compound & symmetry & case & theory & remark & result \\
\hline
Hf-Ge-Ta-O glass (cation ratio Hf:Ge:Ta = 59:22:19) & - & - & r2SCAN+rVV10 & a learned potential made the glass & Cahill–Pohl κ_min at 300 K 0.85 W/m-K; Cahill-Pohl minimum thermal conductivity at high temperature 0.93 W/m-K; longitudinal wave velocity 4.41 km s⁻¹; transverse sound velocity 2.34 km s⁻¹ \\
Sr2GaTaO6 & I4/m & Li at the Sr position (Li_Sr), growth conditions most conducive to defect formation & r2SCAN with HSE06 band edges & - & defect formation energy ΔH_D,q (q = +1, E_F = E_V) 2.11 eV; defect formation energy ΔH_D,q (q = 0, E_F = E_V) 2.64 eV; defect formation energy ΔH_D,q (q = -1, E_F = E_V) 3.38 eV \\
KY2CuS4 & Cmcm & (100) surface, ending in KY2CuS4 over KY2CuS4, from the bulk band edges & r2SCAN meta-GGA & - & surface electron affinity 3.2 eV \\
AgFe2GaTe4 & I-42m & - & r2SCAN+rVV10 & - & bulk elastic modulus 49 GPa \\
CaAgAs & I4/mmm & using the CaLiAs cell parameters & PET-OMAD-S (machine-learned potential) & without LO-TO splitting & maximum zone-center phonon frequency (no LO-TO splitting) 204 cm⁻¹ \\
KCu2ScB2S6 & P63/m & - & HSE06 hybrid DFT & - & ΔH_f -0.9 eV/atom \\
PdSi deposited on Si (110) & - & - & r2SCAN meta-GGA & - & interfacial energy σ 0.99 J/m2 \\
Hg6Si2O7 & C2/m & Cl on O's site, site 8j at 0.19 0.18 0.26 & r2SCAN with HSE06 band edges & - & zero-phonon transition energy for hole capture by the q = -1 defect 1.68 eV; reorganization energy for hole capture by the q = -1 defect 0.32 eV; mean phonon energy E_ph for capture of a hole by the -1 charge state 32 meV; classical hole capture barrier from the configuration coordinate diagram (initial charge -1) 1.45 eV; vertical emission energy for radiative hole capture by the -1 state 1.36 eV; 300 K emission peak width (FWHM) for capture of a VBM hole by the -1 charge state 0.32 eV \\
Sc2CoCuSn2 & P3m1 & (10-12) facet, treated as non-magnetic & GGA-PBEsol & - & specific surface energy 1.3 J/m2 \\
Sc2Co5GeB2 & P4/mbm & - & r2SCAN meta-GGA & - & n(Ge 4p) per atom summed over filled states 3.1; Ge 4p-band center vs. E_F (occupied states) -4.26 eV; n(B 2p) per atom summed over filled states 2.7; B 2p-band center vs. E_F (occupied states) -4.20 eV \\
Si–a-Si0.9Ho0.1O1.95 interface & - & - & r2SCAN with hybrid band edges & a learned potential made the glass; this method failed its lab check; 4f levels left out & ΔE_c (Si0.9Ho0.1O1.95 relative to Si) 2.979 eV; ΔE_v (barrier for holes) 4.605 eV \\
AlAs1−xPx (x = 0.25)/InxGa1−xP (x = 0.5625) heterojunction, strained to In0.5625Ga0.4375P (001) & - & - & HSE06+SOC & - & ΔE_c (In0.5625Ga0.4375P relative to AlAs0.75P0.25) 0.085 eV; ΔE_v (AlAs0.75P0.25 relative to In0.5625Ga0.4375P) -0.148 eV; calculated bandgap of AlAs0.75P0.25 1.880 eV; calculated bandgap of In0.5625Ga0.4375P 1.816 eV \\